Simulation summary

At the r2SCAN+rVV10 level, amorphous (HfO2)0.711(Al2O3)0.205(TiO2)0.084 (remark: a learned potential made the glass) shows a lattice vibrational entropy at room temperature of 2.15 k_B per atom and a phonon zero-point energy of 75.3 meV atom⁻¹.

According to r2SCAN, Sn2Ir3Hf2 (R3m) has a ΔE_hull of 77 meV atom⁻¹, a cohesion energy of 6.55 eV per atom, a DOS(E_F) of 0.49 per eV per atom, an unenhanced Sommerfeld coefficient γ of 8.05 mJ/(mol K²), a D_calc of 14.82 g/cm3 and a spin-orbit-corrected formation energy per atom of -0.732 eV per atom.